* Sc2NiGa2 in Amm2, no. 38: DFT (r2SCAN) second-order elastic constant C11 112 GPa, second-order elastic constant C12 65.4 GPa, second-order elastic constant C13 55.2 GPa, second-order elastic constant C22 180 GPa, second-order elastic constant C23 69.7 GPa, second-order elastic constant C33 198 GPa
* Sr4RhAu in P4/mmm, no. 123: DFT (r2SCAN) second-order elastic constant C11 47.7 GPa, second-order elastic constant C12 36.1 GPa, second-order elastic constant C13 10.4 GPa, second-order elastic constant C33 72.0 GPa, second-order elastic constant C44 4.5 GPa, second-order elastic constant C66 32.0 GPa
* CuAuTe2 in C2/m, no. 12: r2SCAN+rVV10 (remark: elastically unstable) second-order elastic constant C11 40.6 GPa, second-order elastic constant C12 13.2 GPa, second-order elastic constant C13 28.1 GPa, second-order elastic constant C22 102 GPa, second-order elastic constant C23 31.5 GPa, second-order elastic constant C33 70.7 GPa
* SnSb4O12 in I4/mmm: DFT (r2SCAN) second-order elastic constant C11 256 GPa, second-order elastic constant C12 171 GPa, second-order elastic constant C13 38.9 GPa, second-order elastic constant C33 466 GPa, second-order elastic constant C44 70.4 GPa, second-order elastic constant C66 98.6 GPa
* EuC2 in C2/c, no. 15: DFT (r2SCAN) second-order elastic constant C44 58.5 GPa, second-order elastic constant C55 31.3 GPa, second-order elastic constant C66 39.4 GPa, second-order elastic constant C15 -12.4 GPa, second-order elastic constant C25 21.3 GPa, second-order elastic constant C35 7.6 GPa
* Ca2Ir12Si7 in P-6, no. 174: DFT (r2SCAN) second-order elastic constant C11 346 GPa, second-order elastic constant C12 189 GPa, second-order elastic constant C13 186 GPa, second-order elastic constant C33 318 GPa, second-order elastic constant C44 130 GPa
* ScVCu4Zn2 in P4/mmm, no. 123: DFT (r2SCAN) second-order elastic constant C11 231 GPa, second-order elastic constant C12 30.0 GPa, second-order elastic constant C13 105 GPa, second-order elastic constant C33 167 GPa, second-order elastic constant C44 86.3 GPa, second-order elastic constant C66 16.8 GPa
* LaAu7Zn5 in Imm2: DFT (r2SCAN) (remark: elastically unstable) second-order elastic constant C11 153 GPa, second-order elastic constant C12 81.7 GPa, second-order elastic constant C13 86.0 GPa, second-order elastic constant C22 147 GPa, second-order elastic constant C23 101 GPa, second-order elastic constant C33 187 GPa
* Eu2Ge in Pnma: DFT (r2SCAN) second-order elastic constant C11 34.0 GPa, second-order elastic constant C12 27.5 GPa, second-order elastic constant C13 26.2 GPa, second-order elastic constant C22 53.6 GPa, second-order elastic constant C23 29.1 GPa, second-order elastic constant C33 66.4 GPa
* KGaSb4 in Pnma, no. 62: r2SCAN+rVV10 second-order elastic constant C44 19.6 GPa, second-order elastic constant C55 16.9 GPa, second-order elastic constant C66 21.0 GPa
* Cr3MnIr12 in P4/mmm, no. 123: DFT (r2SCAN) second-order elastic constant C11 518 GPa, second-order elastic constant C12 208 GPa, second-order elastic constant C13 206 GPa, second-order elastic constant C33 517 GPa, second-order elastic constant C44 254 GPa, second-order elastic constant C66 259 GPa
* CaSc2Au4Zn in R-3m: DFT (r2SCAN) second-order elastic constant C11 137 GPa, second-order elastic constant C12 55.4 GPa, second-order elastic constant C13 40.1 GPa, second-order elastic constant C33 54.5 GPa, second-order elastic constant C44 3.5 GPa, second-order elastic constant C14 -4.9 GPa